First-principles data

* Li2PtGe [#216]: r²SCAN calculated density 8.67 g/cm3, formation energy with respect to competing phases -33 meV per atom, cohesive energy 3.84 eV atom⁻¹, N(EF) 0.32 per eV per atom
* Sr2Pt4CuAs3 [#115]: r²SCAN calculated density 10.6 g/cm3
* amorphous Ta71Hf29 oxide: r²SCAN+rVV10 (remark: a learned potential made the glass) mass density (ρ) 8.05 g/cm3
* AuTaS2 [#187]: r²SCAN calculated density 9.86 g/cm3, formation energy with respect to competing phases 10 meV per atom, N(EF) 0.09 per eV per atom